First-principles data

| compound | symmetry | functional | result |
|---|---|---|---|
| BeCdSi2As4 | I-4 | r2SCANh | cell volume 340.0 Å³; number of atoms in the cell 16 |
| Zn<sub>3</sub>STe<sub>2</sub> | P3m1, #156 | Stillinger-Weber (force field) | volume of the conventional unit cell 153.0 Å³; number of atoms in the cell 6; volume per atom 25.50 Å³ |
| BaSrSnGe | Amm2 | HSE06 hybrid DFT | unit cell volume 274.6 Å³; number of formula units Z 2; volume per atom 34.32 Å³ |
| Ir<sub>3</sub>RhCu | Cm, #8 | DFT (PBEsol) | unit cell volume 134.7 Å³; number of atoms in the cell 10 |